DFT results

formula, symmetry, functional, remark, maximum zone-center phonon frequency (no LO-TO splitting) [cm⁻¹]
V3CsO8, P21/m, r2SCAN, without LO-TO splitting, 1046
Dy2SrS4, Pnma, r2SCAN, without LO-TO splitting, 348
AlGaAs2, P3m1, r2SCAN, without LO-TO splitting, 360
SrNb2Si2C, P4/mmm, MACE-MPA-0 (machine-learned potential), without LO-TO splitting, 341